Calculated properties

At the r2SCAN level, tetragonal In₂AgMg₉ in P4/mmm shows an average volume per atom of 21.4 Å³ per atom.